| Formula | Symmetry | Theory | Band gap by HSE06 with spin-orbit coupling [eV] | Inversion energy by HSE06 (negative if inverted) [eV] | Topological band gap by HSE06 [eV] |
|---|---|---|---|---|---|
| PtSb₂Te₅ | P3̄m1 | HSE06 with spin-orbit coupling | 0.00 | -0.41 | 0.00 |